Calculated properties

formula & space group & method & result \\
\hline
TaHfTe4 & C2/m, monoclinic & r2SCAN+rVV10 & V/N 29 A^3/atom \\
BiInF6 & R-3 & r²SCAN & electron mass m* in the basal (ab) plane 0.77 m_0; electron effective mass along c 0.66 m_0 \\